Formula, Space group, Functional, Result
Na3In2GaO6, C2/m, r2SCAN meta-GGA, V_zz(In) 5.58 ×10²¹ V/m²; quadrupole asymmetry parameter for indium 0.06; magnitude of the In quadrupole coupling constant 104 MHz; highest-frequency In NQR line 17.4 MHz; V_zz(Ga) 1.54 ×10²¹ V/m²; quadrupole asymmetry parameter for gallium 0.53
Ga37As34, "P3, #143", r2SCAN+rVV10, net magnetization 0.00 μ_B/atom